First-principles data

MnPt8 in I4/mmm
functional: vdW-DF-cx
magnetic moment: 4.53 μB per formula unit